DFT results

formula; space group; method; ΔE_hull [meV/atom]; atomisation energy per atom [eV/atom]; N(E_F) [per eV per atom]; bare Sommerfeld coefficient [mJ/(mol K²)]; density [g/cm^3]; ΔH_f (incl. SOC) [eV/atom]
orthorhombic Sc14HfZr; Amm2, #38; r²SCAN; 12; 4.27; 0.86; 32.3; 3.80; 0.008